Calculated properties

## orthorhombic ordered Sn0.25Si0.75O2 (Cmmm), on the lattice of GeSi3O8
DD-r2SCANH results
theoretical band-gap energy: 8.34 eV

## cubic Mn3ReN4 (P-43m)
r2SCAN meta-GGA results
K0: 125 GPa

## CoAsTe (Pmn21)
HSE06 hybrid DFT results
theoretical band-gap energy: 0.00 eV

## orthorhombic Y2Al2GeSi (Amm2)
r2SCAN meta-GGA results
mean Bader basin volume V_Bader of Y: 16.1 Å³
mean Bader basin volume V_Bader of Al: 14.9 Å³
mean Bader basin volume V_Bader of Ge: 28.7 Å³
mean Bader basin volume V_Bader of Si: 29.0 Å³